Compound & Symmetry & Method & Result \\
\hline
PaB$_{2}$C & Cmmm & DFT-r2SCAN & cell volume V 91.28 Å³; number of formula units Z 2 \\
K$_{2}$NaBP$_{2}$ & P4/mbm & r²SCAN+rVV10 & volume of the conventional unit cell 326.2 Å³; number of atoms in the cell 12 \\